First-principles data

mullite-type Al<sub>4</sub>Bi<sub>2</sub>O<sub>9</sub> by DFT-HSE06 -> electron complexity factor (HSE06) 1.1, smallest principal electron effective mass (HSE06) 0.52 m_e, HSE06 electron effective mass along the heaviest direction 1.32 m_e, smallest HSE06 direct gap between the first and second conduction bands near the band edge 0.56 eV, assured Fermi surface complexity factor for electrons from HSE06 1.1, assured m*<sub>DOS</sub>,e (HSE06) 0.69 m_e